First-principles data

1. Ti2Po3O10 (P-1): HSE06 hybrid DFT net moment per formula unit 0.00 μB
2. AlSbO4 (aluminum antimonate) (Cmmm, No. 65): HSE06 hybrid DFT M_tot per f.u. 0.00 Bohr magnetons
3. AuKS2 (P4/mbm, No. 127): r2SCAN+rVV10 net magnetic moment 0.00 μB/formula unit
4. AgTeF6 (Fm-3m): r2SCAN meta-GGA M_tot per f.u. 0.00 Bohr magnetons
5. BeMoB (I4_1md, No. 109): r2SCAN meta-GGA magnetic moment 0.00 μB/formula unit
6. Zn2NiO3 (P-3m1): PBE+U total spin moment per formula unit 0.00 μB
7. MnCoSi2N4 (Pc, No. 7): r2SCAN meta-GGA magnetic moment per formula unit 2.0 μB
8. Pt8V (I4/mmm, No. 139): r2SCAN meta-GGA (remark: the magnetic order is undecided) magnetic moment per formula unit 0.15 μB
9. PdNO2F6 (Cmmm, No. 65): vdW-DF-C09 (remark: another spin order may be lower) total spin moment 0.88 μB/formula unit
10. MoNb2B2 (P4/mbm, No. 127): DFT (PBE) magnetic moment 0.00 μB/formula unit
11. CoIrRu4Si2 (P-4m2, No. 115): DFT (PBEsol) (remark: another spin order may be lower) magnetic moment per formula unit 0.79 μB
12. Li2GeF6 (lithium hexafluorogermanate) (P-31m, No. 162): r2SCAN+D4 magnetic moment 0.00 μB/formula unit
13. NbTi3P5 (R3m, No. 160): r2SCAN+rVV10 net moment 0.00 μB/formula unit
14. ThSnPo (P4/nmm): r2SCAN+rVV10 total spin moment 0.00 μB/formula unit
15. Zn6LiIO4F12 (Pmmm, No. 47): r2SCAN+rVV10 total magnetic moment 0.00 μB per formula unit
16. SnMnNa2Se4 (I-4, No. 82): r2SCAN meta-GGA magnetic moment 0.00 μB per formula unit
17. CoIr2 (C2/m, No. 12): HSE06 hybrid DFT (remark: other calculations of this phase find no net moment) net magnetic moment 2.83 μB/formula unit
18. TiSiCSn (Pmm2, No. 25): r2SCAN meta-GGA (remark: another spin order may be lower) M_tot per f.u. 1.48 Bohr magnetons
19. AlInO3 (R3c, No. 161): r2SCAN meta-GGA magnetic moment 0.00 μB/formula unit
20. Sn2SrTlO6 (Fm-3m, No. 225): r2SCAN+rVV10 M_tot 0.00 μB per formula unit
21. matlockite (lead fluorochloride): rev-vdW-DF2 net magnetic moment 0.00 μB/formula unit
22. PdFe4Cr (F-43m, No. 216): HSEsol net magnetic moment 16.28 μB per formula unit
23. PdPtCo2 (Pmmm, No. 47): WC (remark: another spin order may be lower) magnetic moment per formula unit 4.41 μB
24. Sn2CuP2 (R-3m, No. 166): rev-vdW-DF2 magnetic moment 0.00 μB per formula unit
25. PuLaH5 (Cc, No. 9): r2SCAN meta-GGA total spin moment 0.00 μB per formula unit
26. IrMnBaAs2 (I-4m2, No. 119): HSE06 hybrid DFT (remark: not the ground state) total spin moment 3.36 μB per formula unit
27. Ni4Pt4Co (I4/mmm, No. 139): HSE06 hybrid DFT (remark: another spin order may be lower) net moment per formula unit 7.25 μB
28. Pb3Pd5 (P2/c, No. 13): r2SCAN meta-GGA total magnetic moment 0.00 μB/formula unit
29. Al2Sr3P4 (C2/c, No. 15): r2SCAN meta-GGA total spin moment per formula unit 0.00 μB
30. BiSbF6 (Pm, No. 6): r2SCAN meta-GGA total spin moment 0.00 μB per formula unit
31. CoPdO4 (P2/m): r2SCAN meta-GGA (remark: the magnetic order is undecided) total magnetic moment per formula unit 1.00 μB
32. RuBa2H6 (Fm-3m, No. 225): r2SCAN+rVV10 total spin moment 0.00 μB/formula unit